First-principles data

CsMgAuSe2 (P2/c) by DFT (PBEsol) (remark: doubtful: it relaxed to a cell whose proportions differ from the given one's by over 8%) -> transverse wave speed c_T in a polycrystalline solid 1.296 km s⁻¹, θ_D from the mean sound velocity 140.6 K
InZn3LaEu (P3m1, trigonal) by HSE03 -> transverse wave speed c_T in a polycrystalline solid 1.857 km s⁻¹, θ_D from the mean sound velocity 208.0 K
Sc2InAlN4 (C2/m) by BEEF-vdW -> transverse wave speed c_T in a polycrystalline solid 4.674 km s⁻¹, θ_D from the mean sound velocity 689.8 K
AlGaTaTi (Pmmm, orthorhombic) by hybrid DFT (HSE06) -> transverse wave speed c_T in a polycrystalline solid 3.104 km s⁻¹, θ_D from the mean sound velocity 408.1 K
TiCr2AlC2 (P63/mmc) by DFT (PBEsol) -> transverse wave speed c_T in a polycrystalline solid 5.145 km s⁻¹, θ_D from the mean sound velocity 770.0 K
Al4Cu3Co5Mn4 (P-43m, cubic) by MACE-MPA-0 (machine-learned potential) -> transverse wave speed c_T in a polycrystalline solid 3.133 km s⁻¹, θ_D from the mean sound velocity 453.4 K
Hg4CdMgS6 (Cm, monoclinic) by PET-MAD-S 1.6 (machine-learned potential) -> transverse wave speed c_T in a polycrystalline solid 1.550 km s⁻¹, θ_D from the mean sound velocity 177.1 K
Cs4AuBr3 (Cmmm) by DFT (PBEsol) -> transverse wave speed c_T in a polycrystalline solid 1.119 km s⁻¹, θ_D from the mean sound velocity 103.6 K